[r2SCAN+U] Mg2Co3O8 in P6_3mc, No. 186: vibrational entropy at 50 K = 5 J/(mol K), vibrational entropy at 100 K = 25 J/(mol K), vibrational entropy at 200 K = 94 J/(mol K), vibrational entropy at 298 K = 169 J/(mol K), vibrational entropy at 600 K = 352 J/(mol K), vibrational entropy at 1000 K = 507 J/(mol K)
[r2SCAN] Pt9AuGa2 in P4/mmm, No. 123: ΔE_hull = 49 meV atom⁻¹, cohesive energy per atom = 5.29 eV per atom, density of states at the Fermi level = 0.96 per eV per atom, unrenormalized Sommerfeld coefficient γ_0 = 27.1 mJ/(mol K²), theoretical density = 19.01 g/cm³, formation enthalpy with spin-orbit coupling = -0.249 eV per atom
[r2SCAN] PbBi2RuO8 in P2/m, No. 10: ΔE_hull = 77 meV atom⁻¹, cohesive energy per atom = 4.07 eV per atom, density of states at the Fermi level = 0.11 per eV per atom, unrenormalized Sommerfeld coefficient γ_0 = 3.1 mJ/(mol K²), theoretical density = 8.20 g/cm³, formation enthalpy with spin-orbit coupling = -0.942 eV per atom
[r2SCAN] CoRh5Ir4 in P4/mmm, No. 123: ΔE_hull = 30 meV atom⁻¹, cohesive energy per atom = 6.04 eV per atom, density of states at the Fermi level = 1.07 per eV per atom, unrenormalized Sommerfeld coefficient γ_0 = 25.2 mJ/(mol K²), theoretical density = 16.29 g/cm³, formation enthalpy with spin-orbit coupling = -0.010 eV per atom